Computed values

With PBEsol, we obtain for Mn3Fe2Ni2 [Imm2] (at 15 GPa) (remark: doubtful) a longest distance from Ni to its first shell of neighbours of 2.433 Å and a change in volume of -6.850 %.